Simulation summary

crystal & symmetry & theory & result \\
\hline
ZnCd$_{2}$N$_{2}$ & #139 & SevenNet-l3i5 (machine-learned potential) & conventional cell volume (10 atoms) 152.6 Å³; volume per atom 15.26 Å³ \\
GeSi$_{2}$O$_{6}$ & #5 & r²SCAN & conventional cell volume 465.1 Å³; number of formula units Z 4 \\
Ti$_{3}$GeO$_{8}$ & #115 & r2SCAN+U & conventional cell volume 135.0 Å³; number of formula units Z 1 \\
ZnCaSrTe$_{3}$ & #63 & r2SCAN+D3(BJ) & conventional cell volume (Z = 4) 749.2 Å³ \\
ThCo$_{2}$Nd$_{2}$SrO$_{8}$ & #123 & HSE06 & conventional cell volume 194.3 Å³; number of atoms in the cell 14 \\
TcY$_{2}$H$_{6}$ & #225 & PBEsol & conventional cell volume 349.2 Å³; number of atoms in the cell 36 \\
anatase (TiO$_{2}$) & - & WC & conventional cell volume 136.7 Å³; number of atoms in the cell 12 \\
15R-ZnS & #160 & r²SCAN & conventional cell volume (hexagonal axes, Z = 15) 587.1 Å³ \\
GaInPSb & #156 & PBEsol & conventional cell volume 107.3 Å³; number of atoms in the cell 4; volume per atom 26.82 Å³ \\
Zn$_{2}$NbHf$_{3}$ & #123 & r²SCAN & conventional cell volume (6 atoms) 111.7 Å³ \\
AlGaInN$_{3}$ & #25 & r²SCAN & conventional cell volume 147.6 Å³; number of formula units Z 2 \\
Mg3Zn2Se5 & R-3m & r2SCAN+D3(BJ)-ATM & conventional cell volume (hexagonal axes) 586.1 Å³; number of atoms in the cell 30; volume per atom 19.54 Å³ \\